At the r²SCAN+rVV10 level, C₁₁H₁₇NO₃S in #2 shows a m_e* of 24.00 mₑ.

At the TPSS level, BaCa₃Pd in #221 shows a V/N of 38.9 Å3/atom.

At the r2SCAN meta-GGA level, indium replacing silicon at the interface between NiSi(100) and Si(111) (1.3×10¹⁴ cm⁻²) (remark: an idealized interface; this method failed its lab check) shows an electron Schottky barrier height of 0.32 eV and a hole Schottky barrier height of 0.45 eV.

According to r²SCAN+rVV10, Ag₂TeSe₂ in #36 has a V/N of 26.6 Å3/atom.

According to r²SCAN with HSE06 band edges, Mn on Li's site in LiTa3O8 in C2/c (remark: further charges may be stable) has a (2+/1+) charge transition level above the VBM of 2.38 eV and a (2+/1+) charge transition level below the CBM of 2.56 eV.

At the r²SCAN with HSE06 band edges level, a H vacancy defect in Ba₂NH in #166 (under the most favorable growth conditions for the defect) shows a ΔH_f (E_F = E_VBM + E_g/2) of -0.20 eV.

According to HSE06 hybrid DFT, cuprite Cu₂O has a calculated band gap of 2.03 eV. Experimentally, Cu2O (Pn-3m) has a band gap of 2.17 eV (300 K, direct).

At the HSE06 hybrid DFT level, AgGaTe2 in P-4m2 shows a calculated direct band gap of 0.520 eV and a median of the optical transition energies of 4.553 eV. In the lab, AgGaTe2 (chalcopyrite, I-42d) shows a band gap of 1.32 eV (300 K).

At the r²SCAN+U level, Bi₁₂MnO₂₀ in #5 shows an electron effective mass m_n* (density of states) of 4.9 mₑ, a conduction band effective density of states N_c at room temperature of 2.7e+20 per cm³, a ΔE to next CB (same spin) of 0.17 eV, an E_CBM(opposite spin) − E_CBM of 0.62 eV, a m_h* of 22 mₑ and a density-of-states mass m_d* for holes of 6.2 mₑ.

According to r2SCAN meta-GGA, Mg₈RhSn₂ in #71 has a partial DOS of Rh 4d states at E_F per eV and Rh atom of 0.24, a partial DOS of Sn 5s states at E_F per eV and Sn atom of 0.044 and a partial DOS of Sn 5p states at E_F per eV and Sn atom of 0.49.

According to a fit to the RPA's screening (on r²SCAN's bands), Hg2SiSe4 in I-42m has a range-separation parameter μ of 1.18 Å⁻¹.

At the r2SCAN meta-GGA level, La₃Pd₄Au₂ in #12 shows a per-atom electron population of the occupied La(5d) states of 2.0, a DOS-weighted average of E − E_F over occupied La 5d states of -2.67 eV, a per-atom electron population of the occupied La(4f) states of 0.2, a DOS-weighted average of E − E_F over occupied La 4f states of -2.36 eV, a per-atom electron population of the occupied Pd(4d) states of 9.3 and a DOS-weighted average of E − E_F over occupied Pd 4d states of -2.86 eV.